First-principles data

| Crystal | Symmetry | Method | Remark | Energy of mixing from Sr2BaBN3 and Pb2BaBN3 in the P4/mmm structure [meV/atom] |
|---|---|---|---|---|
| SrPb3Ba2B2N6 | I4mm, no. 107 | HSE | doubtful: it includes the strain energy of another functional's geometry | -38.65 |